Simulation summary

AlIn3N3As in Pm, biaxially strained by +1.2% in the (100) plane by DFT (PBEsol) -> strain energy E_s 3.082 meV per atom, mean in-plane stress (negative in compression) 2.529 GPa
β-Ga2O3 in C2/m, -1% biaxial strain in the (001) plane by DFT (PBEsol) -> strain energy E_s 2.132 meV per atom, mean in-plane stress (negative in compression) -3.215 GPa
C12H4I4O2S4 in P-1, biaxially strained by +0.5% in the (100) plane by optPBE-vdW -> strain energy E_s -0.003 meV per atom, mean in-plane stress (negative in compression) 0.073 GPa
silicon-III, +1.5% uniaxial strain parallel to [110] by hybrid DFT (HSE06) -> strain energy E_s 2.197 meV per atom, uniaxial stress (+ tensile, − compressive) 2.607 GPa
PdPtSe4 in P2_1/c, (001) in-plane biaxial strain of +4.5%, no out-of-plane cell relaxation by r2SCAN+rVV10 -> strain energy E_s 54.09 meV per atom, mean in-plane stress (negative in compression) 7.974 GPa
pyrite-type SiN2, +0.5% uniaxial strain parallel to [110] by MACE-MPA-0+D3(BJ) (machine-learned potential) -> strain energy E_s 0.328 meV per atom, uniaxial stress (+ tensile, − compressive) 2.860 GPa
wurtz-stannite CdCu2SiSe4, +2% uniaxial strain parallel to [010] by SevenNet-l3i5 (machine-learned potential) -> strain energy E_s 1.468 meV per atom, uniaxial stress (+ tensile, − compressive) 1.027 GPa
In7P2As3Sb2 in R3m, +0.5% uniaxial strain parallel to [0001] by DFT (PBEsol) -> strain energy E_s 0.184 meV per atom, uniaxial stress (+ tensile, − compressive) 0.418 GPa
wurtzite boron nitride, +2.4% uniaxial strain parallel to [11-20] by DFT (PBEsol) -> strain energy E_s 9.265 meV per atom, uniaxial stress (+ tensile, − compressive) 20.70 GPa
LiAgNaSb in P6_3mc, biaxially strained by -1% in the (0001) plane by PET-OMat-S (machine-learned potential) -> strain energy E_s 1.137 meV per atom, mean in-plane stress (negative in compression) -0.823 GPa
CoSc4 in I4/m, biaxially strained by +0.5% in the (100) plane by MACE-MPA-0 (machine-learned potential) -> strain energy E_s 0.207 meV per atom, mean in-plane stress (negative in compression) 0.325 GPa
BeZn4S5 in I-4m2, -1.2% biaxial strain in the (001) plane by PET-OMAD-S+D3(BJ) (machine-learned potential) -> strain energy E_s 1.678 meV per atom, mean in-plane stress (negative in compression) -1.287 GPa
SO2 in Aea2, +0.8% uniaxial strain along [100] by PET-OMat-S+D3(BJ) (machine-learned potential) -> strain energy E_s 0.047 meV per atom, uniaxial stress (+ tensile, − compressive) 0.106 GPa
perovskite AlTi3C, +0.75% uniaxial strain parallel to [110] by SevenNet-l3i5 (machine-learned potential) -> strain energy E_s 0.440 meV per atom, uniaxial stress (+ tensile, − compressive) 1.284 GPa
thallium hexafluoroarsenate (TlAsF6) in R-3, biaxially strained by -3% in the (11-20) plane by DFT (r2SCAN) -> strain energy E_s 4.294 meV per atom, mean in-plane stress (negative in compression) -1.659 GPa
Ba2AlNbO6 in Fm-3m, +2% biaxial strain in the (111) plane by DFT (r2SCAN) -> strain energy E_s 11.64 meV per atom, mean in-plane stress (negative in compression) 7.483 GPa
UNa4O5 in I4/m, +1.5% uniaxial strain parallel to [001] by DFT (r2SCAN) -> strain energy E_s 1.324 meV per atom, uniaxial stress (+ tensile, − compressive) 2.172 GPa
SnSi3 in P3m1, -3% uniaxial strain along [0001], other dimensions held by DFT (r2SCAN) -> strain energy E_s 12.91 meV per atom, uniaxial stress (+ tensile, − compressive) -6.000 GPa
silica (SiO2) in P2_12_12_1, biaxially strained by +1% in the (010) plane by non-SCC DFTB (tight binding) -> strain energy E_s 0.366 meV per atom, mean in-plane stress (negative in compression) 0.440 GPa
magnesium orthovanadate (Mg3V2O8) in Cmce, +3.6% uniaxial strain parallel to [001] by DFT (PBEsol) -> strain energy E_s 6.670 meV per atom, uniaxial stress (+ tensile, − compressive) 5.280 GPa
V3As2 in P4/m, (110) in-plane biaxial strain of -4.5%, no out-of-plane cell relaxation by CHGNet 0.3.0 (machine-learned potential) -> strain energy E_s 46.91 meV per atom, mean in-plane stress (negative in compression) -14.22 GPa
cobalt phosphosulfide (CoPS) in Pmn2_1, +2% uniaxial strain parallel to [100] by DFT (r2SCAN) -> strain energy E_s 4.140 meV per atom, uniaxial stress (+ tensile, − compressive) 4.922 GPa
InAgMg2Se4 in I-42m, (100) in-plane biaxial strain of +1.5%, no out-of-plane cell relaxation by PET-OMat-S (machine-learned potential) -> strain energy E_s 3.496 meV per atom, mean in-plane stress (negative in compression) 1.300 GPa
Zn2CdBe2S5 in R3m, biaxially strained by +1% in the (11-20) plane by DFT (r2SCAN) -> strain energy E_s 1.798 meV per atom, mean in-plane stress (negative in compression) 1.541 GPa
Ba2Zn2GeSn in P-6m2, +3% uniaxial strain along [0001], other dimensions held by DFT (PBEsol) (remark: doubtful) -> strain energy E_s 5.002 meV per atom
Cu4IrTi in F-43m, biaxially strained by -1.2% in the (001) plane by DFT (r2SCAN) (remark: doubtful) -> strain energy E_s 3.919 meV per atom
C6H6N2O4S in Cc, applied [001]–[010] shear of +2.25% by r2SCAN+D3(BJ) -> strain energy E_s 0.053 meV per atom, shear stress 0.061 GPa
Zr2Ti5C3N4 in R3m, +2.4% biaxial strain in the (0001) plane by GFN1-xTB (tight binding) (remark: doubtful: the cell isn't fully relaxed) -> strain energy E_s 4.195 meV per atom, mean in-plane stress (negative in compression) 8.599 GPa
powellite (calcium molybdate), +2% uniaxial strain parallel to [001] by DFT (PBEsol) -> strain energy E_s 1.567 meV per atom, uniaxial stress (+ tensile, − compressive) 1.934 GPa
Ca3WO6 in C2/m, -1.5% uniaxial strain along [100] by DFT (r2SCAN) -> strain energy E_s 1.859 meV per atom, uniaxial stress (+ tensile, − compressive) -3.046 GPa
Al4Ga3InN2P6 in Cm, applied [100]–[010] shear of +1.2% by MACE-MPA-0+D3(BJ) (machine-learned potential) -> strain energy E_s 0.254 meV per atom, shear stress 0.365 GPa
Cu2Hf in P6/mmm, biaxially strained by +2.25% in the (0001) plane by DFT (PBEsol) (remark: doubtful) -> strain energy E_s 10.41 meV per atom